Calculated properties

We ran r²SCAN+U on trigonal Al₄Cr₂O₉ (space group P3̄c1) (calculated at 300 K) and found that its lattice thermal conductivity within one 100 nm grain (a) is 15 W/(m K), its lattice thermal conductivity within one 100 nm grain (b) is 15 W/(m K) and its lattice thermal conductivity within one 100 nm grain (c) is 13 W/(m K).
When orthorhombic Sr₂ZrO₄ (space group Pbam) (calculated at 600 K) is calculated with r²SCAN, the lattice thermal conductivity within one 100 nm grain (a) is 2.2 W/(m K), the lattice thermal conductivity within one 100 nm grain (b) is 2.1 W/(m K) and the lattice thermal conductivity within one 100 nm grain (c) is 3.9 W/(m K).